RPBE run on rock-salt HfN finished: unit cell volume = 95.11 Å³, number of formula units Z = 4, volume per atom = 11.89 Å³
PBEsol run on hafnium sulfide (Hf2S) in P63/mmc, #194 finished: unit cell volume = 113.4 Å³, number of formula units Z = 2
MACE-MPA-0 (machine-learned potential) run on GaHgSeTe in C2, #5 (remark: doubtful: it relaxed to a cell whose proportions differ from the given one's by over 8%) finished: unit-cell volume = 571.2 Å³, number of formula units Z = 4
r2SCAN+rVV10 run on cobalt gallium antimonide (CoGaSb2) in Cm, #8 finished: unit cell volume (48 atoms) = 994.1 Å³, volume per atom = 20.71 Å³
MACE-MPA-0 (machine-learned potential) run on Sr2Ni2InSn5 in Amm2 finished: cell volume = 503.0 Å³, number of formula units Z = 2
r2SCAN+SOC run on orthorhombic SnTi3 finished: unit-cell volume (16 atoms) = 284.7 Å³, volume per atom = 17.79 Å³
MS-B86bl run on MoPd5Si4 in P4/mmm finished: unit cell volume (10 atoms) = 139.9 Å³
r2SCAN+SOC run on intermetallic Ti2Li in I4/mmm, #139 finished: volume of the conventional unit cell (6 atoms) = 110.9 Å³
r²SCAN run on strontium gold germanide (Sr3Au8Ge3) in Pnnm, #58 finished: volume of the conventional unit cell = 600.6 Å³, number of formula units Z = 2
PET-OMat-S (machine-learned potential) run on magnesium cadmium tungsten oxide (MgCd2WO6) in R3, #146 finished: unit cell volume (hexagonal axes, Z = 3) = 365.2 Å³
r²SCAN run on calcium palladium fluoride (CaPd2F11) in I4/mcm, #140 finished: volume of the unit cell (Z = 4) = 785.1 Å³
PBEsol run on intermetallic MnPtGa2 in P4/mmm, #123 (remark: not the ground state) finished: cell volume = 54.87 Å³, number of formula units Z = 1